Calculated properties

| crystal | symmetry | theory | PDOS(E$_{F}$) of calcium 3d orbitals per eV per atom of Ca | PDOS(E$_{F}$) of nickel 3d orbitals per eV per atom of Ni | PDOS(E$_{F}$) of zinc 3d orbitals per eV per atom of Zn |
|---|---|---|---|---|---|
| CaNi$_{4}$Zn | P$\bar{6}$m2 | DFT-r2SCAN | 0.12 | 1.21 | 0.020 |